compound & space group & method & result \\
\hline
Na$_{2}$H$_{8}$AsPO$_{10}$ & Pm, no. 6 & r2SCAN & volume of the conventional unit cell (22 atoms) 215.6 Å³; volume per atom 9.802 Å³ \\
Ni3InGeSi & P-6m2 & r2SCAN & volume of the conventional unit cell (6 atoms) 85.50 Å³ \\